DFT results

Formula & Space group & Case & Method & Result \\
\hline
TmAgSe₂ & P2₁2₁2₁, no. 19 & zirconium incorporated on the thulium sublattice (Zr_Tm) & r2SCAN with HSE06 band edges & zero-phonon energy for hole capture at a centre of charge 0 1.29 eV; structural relaxation energy after a defect of charge 0 captures a hole 0.24 eV; avg. phonon energy (h⁺ capture at q = 0) 21 meV; lower-bound Huang-Rhys factor for capture of a hole by the defect with charge 0 11.5; classical NMP hole-capture barrier (initial charge state 0) 1.15 eV; PL band maximum ħω_max for radiative capture of a VBM hole in charge state 0 1.05 eV \\
Sc₂Ir₆B & Fm3̄m, no. 225 & - & DFT (r2SCAN) & E_f -0.82 eV/atom \\
SrCaZnIn(110) surface & F4̄3m, no. 216 & terminated by SrCaZnIn over SrCaZnIn & DFT (r2SCAN) & outward shift δz of outer Sr atoms with respect to mid-slab 0.30 angstrom; outward shift δz of outer Ca atoms with respect to mid-slab -0.07 angstrom; outward shift δz of outer Zn atoms with respect to mid-slab -0.33 angstrom; outward shift δz of outer In atoms with respect to mid-slab -0.04 angstrom \\
Ba₂HfO₄ & I4/mmm, no. 139 & - & r2SCAN+rVV10 & mean atomic volume 16.6 Å3/atom \\